Calculated properties

Ru2SrB2 [I4/mmm, no. 139] | DFT (r2SCAN) | resistivity at 300 K (a) 41 μΩ cm | resistivity at 300 K (c) 330 μΩ cm
ScRbGeBr6 [P312, no. 149], Ti-on-Sc substitution, 1 of 6 replaced | DFT (r2SCAN) (remark: doubtful) | calculated widest gap near the Fermi level 1.233 eV | calculated gap between filled and empty levels 0.738 eV
InS [Pnnm], Zr substituting for In, 1 in 16 | r2SCAN+SOC (remark: doubtful) | substitution energy -0.6 eV
MgSr2TeO6 [C2/m, no. 12], at a temperature of 300 K | DFT (r2SCAN) | isochoric heat capacity 2.60 MJ/(m³ K) | cubic forces at classical thermal displacements percent of harmonic 14